With DFT (r2SCAN), we obtain for Sr2NiMnO6 in No. 166 (remark: the magnetic order is undecided) a maximum local magnetic moment of 2.39 μB, a saturation magnetization of 0.31 T and an E(lowest non-FM order) − E(FM) of 1 meV per magnetic atom. With hybrid DFT (HSE06), we obtain for trirutile Ta2VO6 a maximum local magnetic moment of 2.18 μB and a saturation magnetization of 0.00 T. Calculations on CsAuTiTeSe2 in No. 63 with r2SCAN+rVV10 (remark: the magnetic order is undecided) yield a maximum local magnetic moment of 0.31 μB, a saturation magnetization of 0.00 T, an abs((N_↑ − N_↓)/(N_↑ + N_↓)) at E_F of 0.0 % and an E(lowest non-FM order) − E(FM) of -3 meV per magnetic atom. Calculations on Fe5Ti3O12 in P1 with r2SCAN+U yield a maximum local magnetic moment of 3.89 μB, a saturation magnetization of 0.00 T and an E(lowest non-FM order) − E(FM) of -72 meV per magnetic atom. Calculations on UPdBi in No. 186 with DFT (r2SCAN) yield a maximum local magnetic moment of 2.66 μB, a saturation magnetization of 0.00 T, an abs((N_↑ − N_↓)/(N_↑ + N_↓)) at E_F of 0.0 % and an E(lowest non-FM order) − E(FM) of -8 meV per magnetic atom. Calculations on KNiSnO4 in No. 13 with DFT (r2SCAN) yield a maximum local magnetic moment of 0.84 μB, a saturation magnetization of 0.00 T and an E(lowest non-FM order) − E(FM) of -1.7 meV per magnetic atom. Calculations on Li6CoCrO4F4 in P2/m with r2SCAN+U yield a maximum local magnetic moment of 2.39 μB, a saturation magnetization of 0.00 T and an E(lowest non-FM order) − E(FM) of -35 meV per magnetic atom. Calculations on RuBr2F2 in Cmmm with r2SCAN+rVV10 yield a maximum local magnetic moment of 1.09 μB, a saturation magnetization of 0.00 T and an E(lowest non-FM order) − E(FM) of -31 meV per magnetic atom. With r2SCAN+U, we obtain for K2Fe4UO10 in No. 146 a maximum local magnetic moment of 4.00 μB, a saturation magnetization of 0.00 T and an E(lowest non-FM order) − E(FM) of -158 meV per magnetic atom. With DFT (r2SCAN), we obtain for Li3NiMoO5 in No. 2 (remark: the magnetic order is undecided) a maximum local magnetic moment of 1.61 μB, a saturation magnetization of 0.26 T and an E(lowest non-FM order) − E(FM) of -1 meV per magnetic atom. With DFT (PBE), we obtain for FeCoPt in No. 44 a maximum local magnetic moment of 2.87 μB, a saturation magnetization of 1.47 T, an abs((N_↑ − N_↓)/(N_↑ + N_↓)) at E_F of 64 % and an E(lowest non-FM order) − E(FM) of 118 meV per magnetic atom. Calculations on chromium diphosphide (CrP2) in No. 58 with DFT (r2SCAN) yield a maximum local magnetic moment of 2.21 μB, a saturation magnetization of 0.00 T and an E(lowest non-FM order) − E(FM) of -131 meV per magnetic atom. With r2SCAN+U, we obtain for lithium molybdate(IV) (Li2MoO3) in No. 2 a maximum local magnetic moment of 0.94 μB and a saturation magnetization of 0.00 T. Calculations on Cs2MnVF6 in No. 225 with DFT (r2SCAN) yield a maximum local magnetic moment of 4.28 μB, a saturation magnetization of 0.15 T and an E(lowest non-FM order) − E(FM) of -6 meV per magnetic atom. In the lab, CoPt (CuAuI type, P4/mmm) shows an ordered moment of 1.6 μB (for Co, atomically ordered). In the lab, CoPt (L1_0, P4/mmm) shows a saturation magnetisation of 1.01 T. With DFT (PBE), we obtain for CoPt in No. 194 a maximum local magnetic moment of 1.96 μB, a saturation magnetization of 0.94 T, an abs((N_↑ − N_↓)/(N_↑ + N_↓)) at E_F of 65 % and an E(lowest non-FM order) − E(FM) of 61 meV per magnetic atom. With DFT (r2SCAN), we obtain for LiMg3Mn2H12 in No. 115 a maximum local magnetic moment of 1.15 μB, a saturation magnetization of 0.25 T, an abs((N_↑ − N_↓)/(N_↑ + N_↓)) at E_F of 100 % and an E(lowest non-FM order) − E(FM) of 12.3 meV per magnetic atom. With r2SCAN+U+rVV10, we obtain for CuMnBr4 in No. 13 a maximum local magnetic moment of 4.49 μB, a saturation magnetization of 0.32 T and an E(lowest non-FM order) − E(FM) of 14 meV per magnetic atom. Calculations on GdHfAl6 in No. 107 with DFT (r2SCAN) yield a maximum local magnetic moment of 7.12 μB, a saturation magnetization of 0.00 T, an abs((N_↑ − N_↓)/(N_↑ + N_↓)) at E_F of 0.0 % and an E(lowest non-FM order) − E(FM) of -20 meV per magnetic atom. When GdNi (Cmcm) is measured, the saturation moment per atom is 3.7 μB (bulk magnetization). With DFT (r2SCAN), we obtain for GdNi in No. 63 a maximum local magnetic moment of 7.16 μB, a saturation magnetization of 2.13 T, an abs((N_↑ − N_↓)/(N_↑ + N_↓)) at E_F of 12 % and an E(lowest non-FM order) − E(FM) of 9 meV per magnetic atom. Calculations on RbInCrF4 in Cm with r2SCANh yield a maximum local magnetic moment of 2.89 μB, a saturation magnetization of 0.00 T and an E(lowest non-FM order) − E(FM) of -35 meV per magnetic atom. Calculations on Co2AlO4 in No. 74 with r2SCAN+U yield a maximum local magnetic moment of 2.47 μB, a saturation magnetization of 0.00 T and an E(lowest non-FM order) − E(FM) of -14 meV per magnetic atom. With r2SCAN+U, we obtain for Sr3Fe4CrO12 in C2 a maximum local magnetic moment of 3.66 μB, a saturation magnetization of 0.00 T and an E(lowest non-FM order) − E(FM) of -283 meV per magnetic atom. Calculations on Sr3AgNiO5 in No. 44 with DFT (r2SCAN) yield a maximum local magnetic moment of 1.38 μB, a saturation magnetization of 0.00 T and an E(lowest non-FM order) − E(FM) of -41 meV per magnetic atom. Calculations on KCrTe2 in P-3m1 with r2SCAN+rVV10 (remark: the magnetic order is undecided) yield a maximum local magnetic moment of 3.22 μB, a saturation magnetization of 0.00 T and an E(lowest non-FM order) − E(FM) of -1 meV per magnetic atom.